1. TiGe3C4 (R3m): DFT (r2SCAN) conventional cell volume (hexagonal axes, Z = 3) 294.6 Å³, volume per atom 12.27 Å³
2. Ni3TeO6 (R3): PBE+U unit cell volume (hexagonal axes) 328.5 Å³, number of formula units Z 3